DFT results

crystal  theory  remark  result
film of Heusler Co2MnSn(100) on tetragonal ThOSe(001)  r2SCAN+rVV10 with HSE06 band edges  this method failed a lab check: a barrier's change between two metals on one substrate  barrier height ΦBn -0.02 eV; barrier height ΦBp 1.34 eV
Ti5Si3 deposited on Si(111), with segregated C  r2SCAN with HSE06 band edges  this method failed its lab check  barrier height ΦBn 0.44 eV; barrier height ΦBp 0.68 eV
Ir(001) on MgCO3(10−14) (calcite structure)  r2SCAN+rVV10 with HSE06 band edges  -  barrier height ΦBn 3.22 eV
ZrNi2Ga on Ge(110)  r2SCAN with HSE06 band edges  this method failed its lab check  barrier height ΦBn 0.51 eV; barrier height ΦBp 0.14 eV
P-6m2 ZrTe(11-20) on Fm-3m NaCl(100)  r2SCAN+rVV10 with HSE06 band edges  this method failed a lab check: a barrier's change between two metals on one substrate  barrier height ΦBn 0.996 eV; barrier height ΦBp 5.69 eV
monolayer SnSe on NiSi2(110)  r2SCAN+rVV10 with HSE06 band edges  this method failed a lab check: a barrier's change between two contacts, against spectra  barrier height ΦBn 0.913 eV; barrier height ΦBp 0.632 eV
YTe deposited on InGaAs2(001)  r2SCAN with HSE06 band edges  this method failed its lab check  barrier height ΦBn -0.44 eV; barrier height ΦBp 0.96 eV
Y deposited on InGaAs2(001)  r2SCAN with HSE06 band edges  this method failed a lab check: a barrier's change between two contacts on one III–V crystal; this method failed a lab check: a barrier's change between two nitrides or other such compounds on Si or Ge  barrier height ΦBn -0.351 eV; barrier height ΦBp 0.870 eV
film of orthorhombic Pt2Ge3(100) on hexagonal Sc2O2S(0001)  r2SCAN+rVV10 with HSE06 band edges  this method failed a lab check: a barrier's change between two metals on one substrate  barrier height ΦBn 1.39 eV; barrier height ΦBp 1.85 eV
film of orthorhombic YGe(111) on trirutile MgTa2O6(101)  r2SCAN+rVV10 with HSE06 band edges  this method failed a lab check: a barrier's change between two metals on one substrate  barrier height ΦBn 0.389 eV; barrier height ΦBp 4.05 eV